SrPb(OH)2Br2 (Cm) by DFT (r2SCAN) => elastic constant (C46) -0.1 GPa